DFT results

Compound, Symmetry, Theory, Minimum interlayer atom–atom distance [Å]
TlAg₂RuBr₈, "P2/m, monoclinic", r²SCAN+rVV10, 3.74